Formula; Space group; Functional; Remark; Energy of mixing from VSe2H and VS2H in the R3m structure [meV/atom]
V2Se3SH2; Pm; DFT-LDA; doubtful: it includes the strain energy of another functional's geometry; -0.265